According to r²SCAN+rVV10, Rb4La3CeSe8 (R-3m) (at 600 K) has a κ_L along a of 1.7 W/m-K, a κ_L,b of 1.7 W/m-K and a lattice thermal conductivity κ_l in the c direction of 0.97 W/m-K. At the DFT (r2SCAN) level, monoclinic ScY₃S₆ (P2₁/m) (for T = 600 K) shows a κ_L along a of 1.6 W/m-K, a κ_L,b of 2.3 W/m-K and a lattice thermal conductivity κ_l in the c direction of 1.6 W/m-K.